Calculated properties

r2SCAN+rVV10 run on RbCl3 (P63/mmc) finished: unit cell volume = 224.1 Å³, number of formula units Z = 2
r2SCAN run on TaSi3C2Ge2 (#35) finished: unit cell volume = 248.9 Å³, number of formula units Z = 2
PET-OMat-S (machine-learned potential) run on Ta3Co8Al (R3m) finished: unit cell volume (hexagonal axes, Z = 3) = 447.0 Å³, volume per atom = 12.42 Å³
r2SCAN+rVV10 run on Be3Mn3Se4Te2 (#156) (remark: not the ground state) finished: unit cell volume = 272.2 Å³, number of formula units Z = 1
PBE run on LiSrIn3P4 (#215) finished: unit cell volume = 242.9 Å³, number of formula units Z = 1
SOGGA run on TiFeO3 (#167) (remark: not the ground state) finished: unit cell volume (hexagonal axes, Z = 6) = 304.0 Å³, volume per atom = 10.13 Å³
PET-OMAD-S (machine-learned potential) run on Ti2Zn5Ir (I4/mmm) finished: unit cell volume = 226.9 Å³, number of formula units Z = 2
GFN1-xTB (tight binding) run on Ga2AlAs3 (#44) finished: unit cell volume (Z = 2) = 278.3 Å³
rev-vdW-DF2 run on KAgN2S6 (#160) (remark: doubtful: it relaxed to a cell whose proportions differ from the given one's by over 8%) finished: unit cell volume (hexagonal axes, 30 atoms) = 626.3 Å³
PBE+U run on ferrous sulphate (FeSO4) (#62) finished: unit cell volume = 297.8 Å³, number of atoms in the cell = 24
BLYP run on zircon-type terbium orthophosphate finished: unit cell volume = 306.0 Å³, number of formula units Z = 4
HSE06 run on Sr2MoO5 (P1) finished: unit cell volume (32 atoms) = 531.5 Å³
OFR2 run on Ag6S2Se (#139) finished: unit cell volume = 357.0 Å³, number of formula units Z = 2, volume per atom = 19.83 Å³
PBEsol run on Sn5GeC4 (#44) finished: unit cell volume = 357.1 Å³, number of atoms in the cell = 20, volume per atom = 17.85 Å³
r2SCAN run on IrCuIn4 (#123) finished: unit cell volume (Z = 1) = 126.7 Å³
PBEsol run on Ba2Ag2PAs (P-6m2) finished: unit cell volume = 155.3 Å³, number of formula units Z = 1, volume per atom = 25.88 Å³
rVV10 run on simple cubic bismuth (#221) finished: unit cell volume (1 atom) = 35.58 Å³
r2SCAN run on GdPt4Hg (#216) finished: unit cell volume = 438.0 Å³, number of formula units Z = 4, volume per atom = 18.25 Å³
PET-OMat-S (machine-learned potential) run on V3Mn2Pd (P4/mmm) finished: unit cell volume = 76.71 Å³, number of atoms in the cell = 6
rev-vdW-DF2 run on Zr2BCl2 (#166) finished: unit cell volume (hexagonal axes, 15 atoms) = 286.6 Å³
HSE06 run on orthorhombic distrontium germanide finished: unit cell volume = 407.2 Å³, number of atoms in the cell = 12
PET-OMat-S (machine-learned potential) run on Ba4BiTe2Br (#139) finished: unit cell volume (Z = 2) = 710.6 Å³
HSEsol run on Hf3NbCN2 (#107) finished: unit cell volume = 180.7 Å³, number of atoms in the cell = 14
r2SCAN+SOC run on Si4GeSn3 (#25) finished: unit cell volume = 203.8 Å³, number of formula units Z = 1